DFT results

r2SCAN + SOC gives valence-band holes in Ba(OH)2·H2O in Pmc2_1 a Seebeck coefficient at 900 K (doping 1e+18 per cm³) of 871 μV/K, a Seebeck coefficient at 900 K (doping 1e+19 per cm³) of 673 μV/K, a Seebeck coefficient at 900 K (doping 1e+20 per cm³) of 474 μV/K and a Seebeck coefficient at 900 K (doping 1e+21 per cm³) of 276 μV/K.
r2SCAN + SOC gives electrons as charge carriers in NH4BAsO4F in Cc a Seebeck coefficient at 900 K (doping 1e+18 per cm³) of -583 μV/K, a Seebeck coefficient at 900 K (doping 1e+19 per cm³) of -385 μV/K, a Seebeck coefficient at 900 K (doping 1e+20 per cm³) of -196 μV/K and a Seebeck coefficient at 900 K (doping 1e+21 per cm³) of -59 μV/K.
HSE06 + SOC predicts that electrons as charge carriers in YCd4O(BO3)3 in Cm has a Seebeck coefficient at 900 K (doping 1e+18 per cm³) of -521 μV/K, a Seebeck coefficient at 900 K (doping 1e+19 per cm³) of -324 μV/K and a Seebeck coefficient at 900 K (doping 1e+20 per cm³) of -145 μV/K.
HSE06 + SOC predicts that valence-band holes in Li4Ba3Sb4 in Immm has a Seebeck coefficient at 900 K (doping 1e+18 per cm³) of -6 μV/K, a Seebeck coefficient at 900 K (doping 1e+19 per cm³) of 3 μV/K, a Seebeck coefficient at 900 K (doping 1e+20 per cm³) of 79 μV/K and a Seebeck coefficient at 900 K (doping 1e+21 per cm³) of 55 μV/K.
r2SCAN + SOC predicts that electrons as charge carriers in half-Heusler LiAlGe (remark: The undoped crystal's own electrons and holes change the coefficient by 10 μV/K or more up to 10¹⁸ per cm³ at 300 K, up to 10¹⁹ at 600 K and up to 10²⁰ at 900 K, and the second set's often at heavier doping and lower temperature too. Those values, of which some even have their sign reversed, hang on the gap, and on giving electrons and holes the same relaxation time. r2SCAN usually makes a gap too narrow. HSE06 gives these bands a gap of 0.35 eV) has a Seebeck coefficient at 900 K (doping 1e+18 per cm³) of 8 μV/K, a Seebeck coefficient at 900 K (doping 1e+19 per cm³) of -69 μV/K, a Seebeck coefficient at 900 K (doping 1e+20 per cm³) of -180 μV/K and a Seebeck coefficient at 900 K (doping 1e+21 per cm³) of -70 μV/K.
HSE06 + SOC gives electrons as charge carriers in CsPt2Se3 in R-3m a Seebeck coefficient at 900 K (doping 1e+18 per cm³) of -636 μV/K, a Seebeck coefficient at 900 K (doping 1e+19 per cm³) of -438 μV/K, a Seebeck coefficient at 900 K (doping 1e+20 per cm³) of -245 μV/K and a Seebeck coefficient at 900 K (doping 1e+21 per cm³) of -80 μV/K.
HSE06 + SOC gives valence-band holes in Ge3Te2Se in P3m1 a Seebeck coefficient at 900 K (doping 1e+18 per cm³) of -20 μV/K, a Seebeck coefficient at 900 K (doping 1e+19 per cm³) of 340 μV/K, a Seebeck coefficient at 900 K (doping 1e+20 per cm³) of 228 μV/K and a Seebeck coefficient at 900 K (doping 1e+21 per cm³) of 99 μV/K.
HSE06 + SOC predicts that electrons as charge carriers in Ba3Ca2Si2N6 in C2/c has a Seebeck coefficient at 900 K (doping 1e+18 per cm³) of -564 μV/K, a Seebeck coefficient at 900 K (doping 1e+19 per cm³) of -367 μV/K and a Seebeck coefficient at 900 K (doping 1e+20 per cm³) of -181 μV/K.
r2SCAN + SOC gives valence-band holes in rubidium dichromate in C2/c (remark: The holes are so heavy that they may hop rather than move in bands, which the calculation assumes) a Seebeck coefficient at 900 K (doping 1e+18 per cm³) of 871 μV/K, a Seebeck coefficient at 900 K (doping 1e+19 per cm³) of 672 μV/K, a Seebeck coefficient at 900 K (doping 1e+20 per cm³) of 474 μV/K and a Seebeck coefficient at 900 K (doping 1e+21 per cm³) of 274 μV/K.
HSE06 + SOC predicts that holes in BaGe2As2 in P42mc has a Seebeck coefficient at 900 K (doping 1e+18 per cm³) of 282 μV/K, a Seebeck coefficient at 900 K (doping 1e+19 per cm³) of 282 μV/K and a Seebeck coefficient at 900 K (doping 1e+20 per cm³) of 123 μV/K.
HSE06 + SOC predicts that valence-band holes in BaZn2Si2O7 in Cmcm has a Seebeck coefficient at 900 K (doping 1e+18 per cm³) of 760 μV/K, a Seebeck coefficient at 900 K (doping 1e+19 per cm³) of 561 μV/K, a Seebeck coefficient at 900 K (doping 1e+20 per cm³) of 364 μV/K and a Seebeck coefficient at 900 K (doping 1e+21 per cm³) of 170 μV/K.
HSE06 + SOC gives electrons as charge carriers in Cs2HgO2 in I4/mmm a Seebeck coefficient at 900 K (doping 1e+18 per cm³) of -780 μV/K, a Seebeck coefficient at 900 K (doping 1e+19 per cm³) of -581 μV/K, a Seebeck coefficient at 900 K (doping 1e+20 per cm³) of -384 μV/K and a Seebeck coefficient at 900 K (doping 1e+21 per cm³) of -194 μV/K.
HSE06 + SOC predicts that valence-band holes in ordered ZnSe0.2S0.8 in P3m1 has a Seebeck coefficient at 900 K (doping 1e+18 per cm³) of 559 μV/K, a Seebeck coefficient at 900 K (doping 1e+19 per cm³) of 364 μV/K, a Seebeck coefficient at 900 K (doping 1e+20 per cm³) of 192 μV/K and a Seebeck coefficient at 900 K (doping 1e+21 per cm³) of 69 μV/K.
r2SCAN + SOC gives electrons as charge carriers in SbB3O6 in C2 a Seebeck coefficient at 900 K (doping 1e+18 per cm³) of -639 μV/K, a Seebeck coefficient at 900 K (doping 1e+19 per cm³) of -442 μV/K, a Seebeck coefficient at 900 K (doping 1e+20 per cm³) of -250 μV/K and a Seebeck coefficient at 900 K (doping 1e+21 per cm³) of -99 μV/K.
HSE06 + SOC predicts that valence-band holes in C15b MgCu4Sn has a Seebeck coefficient at 900 K (doping 1e+18 per cm³) of 17 μV/K, a Seebeck coefficient at 900 K (doping 1e+19 per cm³) of 17 μV/K, a Seebeck coefficient at 900 K (doping 1e+20 per cm³) of 18 μV/K and a Seebeck coefficient at 900 K (doping 1e+21 per cm³) of 22 μV/K.
r2SCAN + SOC gives electrons in Na2SiO3 in Cmc21 a Seebeck coefficient at 900 K (doping 1e+18 per cm³) of -542 μV/K, a Seebeck coefficient at 900 K (doping 1e+19 per cm³) of -345 μV/K and a Seebeck coefficient at 900 K (doping 1e+20 per cm³) of -162 μV/K.
r2SCAN + SOC gives valence-band holes in yttrium pyrogermanate in C2/m a Seebeck coefficient at 900 K (doping 1e+18 per cm³) of 843 μV/K, a Seebeck coefficient at 900 K (doping 1e+19 per cm³) of 645 μV/K, a Seebeck coefficient at 900 K (doping 1e+20 per cm³) of 447 μV/K and a Seebeck coefficient at 900 K (doping 1e+21 per cm³) of 251 μV/K.
r2SCAN + SOC predicts that electrons as charge carriers in lithium propionate in P2_1/c has a Seebeck coefficient at 900 K (doping 1e+18 per cm³) of -766 μV/K, a Seebeck coefficient at 900 K (doping 1e+19 per cm³) of -568 μV/K, a Seebeck coefficient at 900 K (doping 1e+20 per cm³) of -370 μV/K and a Seebeck coefficient at 900 K (doping 1e+21 per cm³) of -178 μV/K.
HSE06 + SOC gives holes in Ba3Ga2HfO8 in P-3m1 a Seebeck coefficient at 900 K (doping 1e+18 per cm³) of 822 μV/K, a Seebeck coefficient at 900 K (doping 1e+19 per cm³) of 624 μV/K, a Seebeck coefficient at 900 K (doping 1e+20 per cm³) of 425 μV/K and a Seebeck coefficient at 900 K (doping 1e+21 per cm³) of 228 μV/K.
HSE06 + SOC predicts that electrons as charge carriers in BaTaSbO6 in P-31c has a Seebeck coefficient at 900 K (doping 1e+18 per cm³) of -659 μV/K, a Seebeck coefficient at 900 K (doping 1e+19 per cm³) of -461 μV/K, a Seebeck coefficient at 900 K (doping 1e+20 per cm³) of -263 μV/K and a Seebeck coefficient at 900 K (doping 1e+21 per cm³) of -77 μV/K.
HSE06 + SOC gives valence-band holes in lithium hexafluorophosphate in R-3 (remark: The holes are so heavy that they may hop rather than move in bands, which the calculation assumes) a Seebeck coefficient at 900 K (doping 1e+18 per cm³) of 956 μV/K, a Seebeck coefficient at 900 K (doping 1e+19 per cm³) of 758 μV/K, a Seebeck coefficient at 900 K (doping 1e+20 per cm³) of 560 μV/K and a Seebeck coefficient at 900 K (doping 1e+21 per cm³) of 360 μV/K.
HSE06 + SOC predicts that electrons as charge carriers in Ag2HgGeSe2S2 in Fmm2 has a Seebeck coefficient at 900 K (doping 1e+18 per cm³) of -359 μV/K, a Seebeck coefficient at 900 K (doping 1e+19 per cm³) of -191 μV/K and a Seebeck coefficient at 900 K (doping 1e+20 per cm³) of -75 μV/K.
HSE06 + SOC gives valence-band holes in aluminium chloride in C2/m a Seebeck coefficient at 900 K (doping 1e+18 per cm³) of 832 μV/K, a Seebeck coefficient at 900 K (doping 1e+19 per cm³) of 633 μV/K, a Seebeck coefficient at 900 K (doping 1e+20 per cm³) of 436 μV/K and a Seebeck coefficient at 900 K (doping 1e+21 per cm³) of 244 μV/K.
HSE06 + SOC gives electrons as charge carriers in KPd2O3 in R-3m a Seebeck coefficient at 900 K (doping 1e+18 per cm³) of -812 μV/K, a Seebeck coefficient at 900 K (doping 1e+19 per cm³) of -616 μV/K, a Seebeck coefficient at 900 K (doping 1e+20 per cm³) of -417 μV/K and a Seebeck coefficient at 900 K (doping 1e+21 per cm³) of -217 μV/K.
r2SCAN + SOC gives electrons in Ca4Al6O12Te in I-43m a Seebeck coefficient at 900 K (doping 1e+18 per cm³) of -518 μV/K, a Seebeck coefficient at 900 K (doping 1e+19 per cm³) of -322 μV/K and a Seebeck coefficient at 900 K (doping 1e+20 per cm³) of -144 μV/K.
r2SCAN + SOC predicts that electrons as charge carriers in SrLaI4 in C2/c (remark: The undoped crystal's own electrons and holes change the coefficient by 10 μV/K or more up to 10²⁰ per cm³ at 300 K, up to 10²⁰ at 600 K and up to 10²¹ at 900 K, and the second set's often at heavier doping and lower temperature too. Those values, of which some even have their sign reversed, hang on the overlap, and on giving electrons and holes the same relaxation time. r2SCAN can close a real gap) has a Seebeck coefficient at 900 K (doping 1e+18 per cm³) of 17 μV/K, a Seebeck coefficient at 900 K (doping 1e+19 per cm³) of 17 μV/K, a Seebeck coefficient at 900 K (doping 1e+20 per cm³) of 17 μV/K and a Seebeck coefficient at 900 K (doping 1e+21 per cm³) of 35 μV/K.
r2SCAN + SOC gives holes in Ag3AsS4 in Pmn21 (remark: The undoped crystal's own electrons and holes change the coefficient by 10 μV/K or more up to 10¹⁹ per cm³ at 900 K, and the second set's often at heavier doping and lower temperature too. Those values hang on the gap, and on giving electrons and holes the same relaxation time. r2SCAN usually makes a gap too narrow. HSE06 gives these bands a gap of 1.56 eV) a Seebeck coefficient at 900 K (doping 1e+18 per cm³) of 101 μV/K, a Seebeck coefficient at 900 K (doping 1e+19 per cm³) of 533 μV/K, a Seebeck coefficient at 900 K (doping 1e+20 per cm³) of 352 μV/K and a Seebeck coefficient at 900 K (doping 1e+21 per cm³) of 167 μV/K.
HSE06 + SOC gives electrons as charge carriers in RuMo2Se4 in P-1 a Seebeck coefficient at 900 K (doping 1e+18 per cm³) of -308 μV/K, a Seebeck coefficient at 900 K (doping 1e+19 per cm³) of -472 μV/K, a Seebeck coefficient at 900 K (doping 1e+20 per cm³) of -287 μV/K and a Seebeck coefficient at 900 K (doping 1e+21 per cm³) of -115 μV/K.
HSE06 + SOC gives valence-band holes in ordered Sr0.8Ca0.2S in I4/mmm a Seebeck coefficient at 900 K (doping 1e+18 per cm³) of 711 μV/K, a Seebeck coefficient at 900 K (doping 1e+19 per cm³) of 513 μV/K, a Seebeck coefficient at 900 K (doping 1e+20 per cm³) of 319 μV/K and a Seebeck coefficient at 900 K (doping 1e+21 per cm³) of 152 μV/K.
HSE06 + SOC predicts that valence-band holes in ordered In0.5Al0.5Se in I4/mcm has a Seebeck coefficient at 900 K (doping 1e+18 per cm³) of -1 μV/K, a Seebeck coefficient at 900 K (doping 1e+19 per cm³) of 1 μV/K, a Seebeck coefficient at 900 K (doping 1e+20 per cm³) of 20 μV/K and a Seebeck coefficient at 900 K (doping 1e+21 per cm³) of 73 μV/K.
r2SCAN + SOC predicts that electrons as charge carriers in fluor-topaz (Al2SiO4F2) has a Seebeck coefficient at 900 K (doping 1e+18 per cm³) of -536 μV/K, a Seebeck coefficient at 900 K (doping 1e+19 per cm³) of -339 μV/K and a Seebeck coefficient at 900 K (doping 1e+20 per cm³) of -156 μV/K.
r2SCAN + SOC gives valence-band holes in MgBeSe2 in Cm a Seebeck coefficient at 900 K (doping 1e+18 per cm³) of 701 μV/K, a Seebeck coefficient at 900 K (doping 1e+19 per cm³) of 503 μV/K, a Seebeck coefficient at 900 K (doping 1e+20 per cm³) of 311 μV/K and a Seebeck coefficient at 900 K (doping 1e+21 per cm³) of 148 μV/K.